{"formula": "Mg2Ir2Si", "sg": "Immm", "xc": "r2SCAN", "N(E_F) with SOC [per eV per atom]": 0.37, "cohesive energy per atom with spin-orbit coupling (SOC) [eV per atom]": 4.78}
{"formula": "Ca3 O4 Zn1", "sg": "Pmn2_1, orthorhombic", "xc": "r2SCAN", "energy above the convex hull [meV/atom]": 122, "cohesive energy [eV per atom]": 5.09, "mass per unit volume [g/cc]": 3.43}
{"formula": "Ca4 Co2 N4 Ni1 Pt1", "sg": "Fmmm, orthorhombic", "xc": "HSE06", "atomic volume [Å^3/atom]": 15}
{"formula": "ZnIn2", "sg": "I4/mcm", "xc": "r2SCAN", "C11 [GPa]": 57.4, "C12 [GPa]": 42.4, "C13 [GPa]": 44.7, "C33 [GPa]": 77.3, "C44 [GPa]": 11.4, "C66 [GPa]": 7.2}